SnV2O6 [C2/m] by r2SCAN => shear modulus of elasticity 84.3 GPa, Young's modulus E 219 GPa, Poisson ratio (ν) 0.30, ρ_calc 5.24 g cm⁻³, bulk modulus 180 GPa, elastic anisotropy index Aᵁ 0.51
CoRhIr4 [Cmc21] by r2SCAN => dNN(Ir–Ir) 2.64 Å, minimum Co–Ir interatomic distance 2.66 Å, minimum Co–Rh interatomic distance 2.66 Å
Rb2Zn(N3)4 [Pca21] by r2SCAN => average atomic basin volume of rubidium from Bader analysis 27.3 Å^3, average atomic basin volume of zinc from Bader analysis 11.0 Å^3, average atomic basin volume of nitrogen from Bader analysis 15.2 Å^3
CoPt3Ni2Ta3 [Imm2] by r2SCAN => computed bandgap 0.00 eV
BeCd4Se3Te2 [Imm2], at 3 GPa by r2SCAN (remark: without LO-TO splitting) => ω_max(Γ) 456 cm⁻¹
Ru3Rh3Pt [P63/m] by r2SCAN => mean Bader effective charge QB of Ru 0.23 e, mean Bader effective charge QB of Rh -0.07 e, mean Bader effective charge QB of Pt -0.47 e
Nb3Mo3SnGe [R3] by PET-OMAD-S (machine-learned potential) => ΔEf -0.20 eV per atom
CoRh2Pt5 [Fmmm] by r2SCAN => ħω_p 5.27 eV, √⟨v_F²⟩ 3.83 ×10⁵ m/s, ρλ 7.86 ×10⁻¹⁶ Ω m², lowest free-carrier plasma energy 5.04 eV, maximum Drude plasma frequency 5.41 eV, product of bulk resistivity and mean free path (ρ0λ) along the optimal axis 7.71 ×10⁻¹⁶ Ω m²
HfTa3N6 [P21/m] by r2SCAN => partial DOS of Hf 5d states at EF per eV and Hf atom 0.12, partial DOS of Ta 5d states at EF per eV and Ta atom 0.46, partial DOS of N 2p states at EF per eV and N atom 0.071
Pd3Cu5 [Cmmm] by r2SCAN => maximum ρλ over the transport axes 10.2 ×10⁻¹⁶ Ω m²
Ni3Cu2Al [P-3m1] by r2SCAN => V/N 11.1 Å³/atom
Zn2Si [Fm-3m] by WC => N(E) within ~0.2 eV of EF 0.223 states/eV per atom, mean carrier speed at the Fermi energy 10.11 10⁵ m/s
anatase (titanium dioxide) by r2SCAN => αa (300 K) 7.0 ×10⁻⁶ K⁻¹, thermal expansion coefficient along the b axis at room temperature 7.0 ×10⁻⁶ K⁻¹, axial thermal expansivity αc at room temperature 4.3 ×10⁻⁶ K⁻¹; vs lab value: linear thermal expansion coefficient = 4.68 10⁻⁶/K (anatase, in the basal plane, 313 K), linear thermal expansion coefficient = 8.19 10⁻⁶/K (anatase, along c, 313 K)
GdBN2 [R-3c] by r2SCAN => Curie-Weiss temperature θCW -21 K
C12H12Br2CdN2O2 [P-1] by HSE06 => computed minimum direct energy gap 3.65 eV, computed band gap including spin-orbit coupling 3.46 eV
monolayer PdS2 on Ti3C2Cl2 by r²SCAN+rVV10 => unrelaxed work of adhesion 0.260 J/m^2, interlayer distance 3.14 Å, WF of the contact 4.54 eV, vacuum level shift on adding the 2D layer 0.0953 eV
AmHf(BO3)2 [R-3c] by HSE06 => computed minimum direct energy gap 2.44 eV
Pd2ZnAl [Fm-3m] by r2SCAN => optical dielectric constant (real part, 633 nm) -9.0, optical dielectric constant (imaginary part, 633 nm) 3.2
ScCuSn [F-43m] by r2SCAN => computed bandgap 0.00 eV
Si1−xGex (x = 0.0625)/Si1−xGex (x = 0.75) heterostructure, coherently strained to (001)-oriented Si0.75Ge0.25 by HSE06 with spin–orbit coupling => conduction band offset ΔEc (positive if lower in Si0.9375Ge0.0625) 0.381 eV, valence band offset ΔEv (positive if lower in Si0.25Ge0.75) -0.631 eV, computed Eg(Si0.9375Ge0.0625) 0.978 eV, computed Eg(Si0.25Ge0.75) 0.728 eV
Ge4As2Te7 [R-3m] by r²SCAN+rVV10 => density of states at the Fermi level with spin-orbit coupling 0.006 per eV per atom
YbAl2Cl8 [I41/acd] by r²SCAN+rVV10 => shear modulus of elasticity 2.8 GPa, Young's modulus E 7.9 GPa, Poisson ratio (ν) 0.42, ρ_calc 2.76 g cm⁻³, bulk modulus 16.0 GPa, elastic anisotropy index Aᵁ 1.1
orthorhombic antimony triselenide [Pnma], antimony vacancy (VSb), Wyckoff position 4c at (0.03, 0.25, 0.17), growth conditions giving the defect its lowest formation energy by r²SCAN+rVV10 with HSE06 band edges (remark: further charges may be stable) => formation energy in the +1 charge state with the Fermi level at the valence band maximum 0.35 eV, formation energy in the 0 charge state with the Fermi level at the valence band maximum 1.38 eV, formation energy in the -1 charge state with the Fermi level at the valence band maximum 1.63 eV, formation energy in the -2 charge state with the Fermi level at the valence band maximum 2.43 eV, formation energy in the -3 charge state with the Fermi level at the valence band maximum 2.51 eV
CrNi4Zn3 [P4/mmm] by r2SCAN => elastic modulus c11 266 GPa, elastic modulus c12 64.1 GPa, elastic modulus c13 155 GPa, elastic modulus c33 212 GPa, elastic modulus c44 129 GPa, elastic modulus c66 63.9 GPa